First-principles data

Compound; Symmetry; Theory; Result
ordered Ba0.5Sr0.5AgH3; C2/c; r²SCAN; "shortest Ag–H bond length 1.74 angstrom; shortest Sr–H bond length 2.41 angstrom; shortest Ba–H bond length 2.64 angstrom"
minyulite (KAl2(PO4)2(OH)·4H2O); -; HSE06; "calculated smallest direct band-gap energy Eg,dir 6.92 eV; calculated band-gap energy (incl. SOC) 6.92 eV"